{"compound": "Ta1 Ti2 W6", "space_group": "No. 12", "method": "DFT (r2SCAN)", "density of electronic states at ε_F [per eV per atom]": 0.85}
{"compound": "Sc4NiIn12", "space_group": "Im-3m", "method": "DFT (r2SCAN)", "density of electronic states at ε_F [per eV per atom]": 0.32}
{"compound": "Fe1 Hf1 Rh1 Sc1", "space_group": "No. 99", "method": "DFT (r2SCAN)", "density of electronic states at ε_F [per eV per atom]": 0.28}
{"compound": "Ni3 Pt2", "space_group": "No. 2", "method": "DFT (r2SCAN)", "density of electronic states at ε_F [per eV per atom]": 0.91}
{"compound": "Pd2 Sr3 Zn9", "space_group": "No. 71", "method": "DFT (r2SCAN)", "density of electronic states at ε_F [per eV per atom]": 0.44}
{"compound": "Mn9 Si4 Y1", "space_group": "No. 140", "method": "DFT (r2SCAN)", "density of electronic states at ε_F [per eV per atom]": 0.57}
{"compound": "C1 In1 Rh3", "space_group": "No. 221", "method": "DFT (r2SCAN)", "density of electronic states at ε_F [per eV per atom]": 0.17}
{"compound": "Hf2Cu3Au", "space_group": "P4mm", "method": "DFT (r2SCAN)", "density of electronic states at ε_F [per eV per atom]": 0.32}
{"compound": "Ba1 Sr5 Zn6", "space_group": "No. 65", "method": "DFT (r2SCAN)", "density of electronic states at ε_F [per eV per atom]": 0.65}
{"compound": "Hf3PdPt2In2Al", "space_group": "Amm2", "method": "DFT (r2SCAN)", "density of electronic states at ε_F [per eV per atom]": 0.22}
{"compound": "AgGa4", "space_group": "Imma", "method": "DFT (r2SCAN)", "density of electronic states at ε_F [per eV per atom]": 0.35}
{"compound": "Al3 Cu1 Mn2", "space_group": "No. 65", "method": "DFT (r2SCAN)", "density of electronic states at ε_F [per eV per atom]": 0.30}